1. Sb2TeSe2(0001) (R3m)/ZnTe(110) (F-43m) junction: r²SCAN+rVV10 with HSE06 band edges ΔEc (Sb2TeSe2 relative to ZnTe) -1.10 eV
2. ZnTe(110) (F-43m)/CuInTe2(110) (I-42d) junction: HSE06 (remark: this method missed its lab check) ΔEc (ZnTe relative to CuInTe2) 0.78 eV
3. ZnTe(100) (F-43m)/LaAsTe(101) (Pnma) junction: r²SCAN+rVV10 with HSE06 band edges ΔEc (ZnTe relative to LaAsTe) 1.50 eV
4. BAs(111)B (F-43m)/InSiTe3(0001) (P-31m) junction: r²SCAN+rVV10 with HSE06 band edges ΔEc (BAs relative to InSiTe3) 1.06 eV